First-principles data

According to PBE, NbV₂TiO₈ (Pmmm) has a cell volume of 129.0 Å³ and a number of atoms in the cell of 12.

At the r2SCAN level, Cu₃AsSe₂S₂ (C2) shows a unit cell volume (16 atoms) of 315.4 Å³.

According to CHGNet 0.3.0 (machine-learned potential), stannous oxide (Fm3̄m) has a unit cell volume (Z = 4) of 134.1 Å³.

At the PBEsol level, ZnCa₂N₂ (I4/mmm) shows a cell volume (10 atoms) of 157.0 Å³.

According to r2SCAN, sodium octafluorotantalate (C2/c) has a conventional cell volume (48 atoms) of 579.7 Å³.

At the r2SCAN+rVV10 level, RuSi2Se2 (P21/c) shows a conventional cell volume of 179.5 Å³ and a number of formula units Z of 2.

According to r2SCAN+rVV10, Ca3GaAs3 (Pnma) has a cell volume V (Z = 4) of 677.9 Å³ and a volume per atom of 24.21 Å³.

At the rev-vdW-DF2 level, cobalt trichloride (C2/m) shows a unit cell volume of 316.9 Å³, a number of formula units Z of 4 and a volume per atom of 19.81 Å³.

At the r2SCAN level, V₂Mg₄O₉ (P3̄c1) shows a unit cell volume of 297.3 Å³ and a number of atoms in the cell of 30.

At the r2SCAN level, CuVZr (Amm2) shows a conventional cell volume (24 atoms) of 385.4 Å³ and a volume per atom of 16.06 Å³.

According to r2SCAN+rVV10, IrP₂O₅ (C2/c) has a unit cell volume (Z = 8) of 734.1 Å³.

According to PBEsol, PbSb2O6 (P-31m) has a volume of the unit cell (Z = 1) of 132.2 Å³.

According to r2SCAN, GeIr₂Se₄ (C2/m) has a unit cell volume of 305.2 Å³, a number of formula units Z of 2 and a volume per atom of 21.80 Å³.

At the vdW-DF2 level, Sn₃Ni₂ (P3̄m1) shows a unit cell volume of 112.6 Å³ and a number of formula units Z of 1.

According to LDA, zinc-blende gallium bismuthide (F4̄3m) has a volume of the unit cell of 250.0 Å³ and a number of formula units Z of 4.

At the PBE+D3(BJ) level, Al₂AsBi (R3m) shows a volume of the conventional unit cell (hexagonal axes) of 324.5 Å³, a number of formula units Z of 3 and a volume per atom of 27.05 Å³.

At the HSE06 level, ScHfRuCo (F-43m) shows a cell volume V (16 atoms) of 254.8 Å³ and a volume per atom of 15.92 Å³.

At the r2SCAN+rVV10 level, SrMg2Sb2 (P-3m1) shows a unit cell volume of 150.2 Å³ and a number of formula units Z of 1.

At the r2SCAN level, Al₅Rh₃NiO (P4̄m2) shows a cell volume V (40 atoms) of 512.8 Å³.

According to PET-OMat-S (machine-learned potential), CdHg2ZnTe4 (P-4m2) has a unit cell volume of 278.7 Å³ and a number of formula units Z of 1.

According to LDA, InNiRuZr (F4̄3m) has a unit cell volume of 250.2 Å³ and a number of atoms in the cell of 16.

At the LDA level, Al₂SSe₂ (I4₁md) shows a cell volume (20 atoms) of 517.3 Å³.

According to r2SCAN, SnF2 (C2/c) has a volume of the unit cell (Z = 4) of 212.6 Å³.

At the vdW-DF-C09 level, Ga₂InSb₃ (R3) shows a unit cell volume (hexagonal axes) of 1125 Å³ and a number of formula units Z of 6.